First-principles data

At the r2SCAN level, Sr2Al2O5 (Pbca) (gap: HSE06, wavelength: 589, thickness: 500) shows a theoretical E_P at the smallest direct gap of 0.15 eV.
At the r2SCAN level, MgGa2GeN4 (Pmn21) shows a theoretical E_P at the smallest direct gap of 3.88 eV.